Simulation summary

Task: estimate the r²SCAN result for monoclinic AgO₈S₂Zn in C2/m.
Answer: density-of-states mass of conduction electrons 5.7 m_0, effective conduction band density of states (300 K) 3.4e+20 cm^-3, energy difference from the first conduction band to the next with the same spin 4.37 eV, effective mass (holes) 1.6 m_0, hole density-of-states effective mass 1.6 m_0 and N_v at 300 K 5.3e+19 cm^-3

Q: What does r²SCAN give for trigonal Bi₂GdLi₂Na in P3̄m1?
A: The density-of-states mass of conduction electrons is 1.1 m_0, the effective conduction band density of states (300 K) is 3e+19 cm^-3, the energy difference from the first conduction band to the next with the same spin is 0.00 eV, the effective mass (holes) is 0.29 m_0, the hole density-of-states effective mass is 0.61 m_0 and the N_v at 300 K is 1.2e+19 cm^-3.